Calculated properties

Ta0.6Ga0.4O2.1/Si / r2SCAN with hybrid band edges (remark: a learned potential made the glass; this method failed its lab check) / conduction band discontinuity (Ta0.6Ga0.4O2.1 relative to Si) 0.589 eV / valence band discontinuity (barrier for holes) 4.351 eV
Ti2AlN(10-10) deposited on GeS(100) / r2SCAN+rVV10 with HSE06 band edges (remark: this method failed a lab check: a barrier's change between two metals on one substrate) / Schottky barrier to the conduction band 0.47 eV / Schottky barrier to the valence band 1.22 eV